Calculations on tetragonal Ag4Lu in I4/m with r2SCAN yield a total magnetic moment per formula unit of 0.00 μB.
With r2SCAN, we obtain for monoclinic Ti8C3N2 in C2/m a total magnetic moment per formula unit of 0.00 μB.
Calculations on Mg2Ag3 in P2/m with r2SCAN yield a total magnetic moment per formula unit of 0.00 μB.
Calculations on monoclinic AlGaMg2Li2N4 in P21 with r2SCAN+rVV10 yield a total magnetic moment per formula unit of 0.00 μB.
With r2SCAN, we obtain for tetragonal CuK2F5 in P4/mmm a total magnetic moment per formula unit of 0.00 μB.
With r2SCAN, we obtain for monoclinic Pd5S2 in C2/c a total magnetic moment per formula unit of 0.00 μB.
With r2SCAN+rVV10, we obtain for tetragonal Ni3ZrP in I4/mmm a total magnetic moment per formula unit of 0.00 μB.
Calculations on tetragonal NiAu5Ir4 in P4/mmm with BEEF-vdW (remark: another spin order may be lower) yield a total magnetic moment per formula unit of 2.51 μB.